Crystal; Symmetry; Method; Result
monoclinic Mn2NbO3(PO4); Cm, no. 8; r2SCAN+U; "electron effective mass at 11° from the a axis 4.4 m0; electron effective mass at 11° from c* 10 m0; electron effective mass along b 17 m0"
monoclinic RbAgZrTe2S; P21/m, no. 11; r2SCAN+rVV10; "electron effective mass along b 0.25 m0; electron effective mass at 18° from [101] 1.7 m0; electron effective mass at 8° from [10−1] 4.1 m0"
orthorhombic Cs2TiS3; Cmcm, no. 63; r2SCAN+rVV10; "electron effective mass me* along the c direction 0.39 m0; me*[100] 15 m0; electron effective mass along b 17 m0"
SnN2F2; Cm; r2SCAN+rVV10; "electron effective mass at 8° from [10−1] 1.1 m0; electron effective mass along b 1.3 m0; electron effective mass at 9° from [101] 2.6 m0"